Q: What does DFT-r2SCAN give for LiTlPtO4 [No. 74]?
A: The E_above_hull is 71 meV atom⁻¹, the cohesive energy is 4.00 eV per atom, the calculated density is 8.25 g cm⁻³ and the spin-orbit-corrected formation energy per atom is -1.044 eV per atom.

Task: estimate the r²SCAN+U result for MnSnF6 [No. 148].
Answer: E_above_hull 0.0 meV atom⁻¹, calculated density 4.13 g cm⁻³ and spin-orbit-corrected formation energy per atom -2.847 eV per atom
Experiment gives it a density of 3.98 g/cm³ (LiSbF6 type, pycnometry).